Computed values

Calculations on kagome Fe3Sn2 with B3LYP yield a volume of 18.1 Å³ per atom.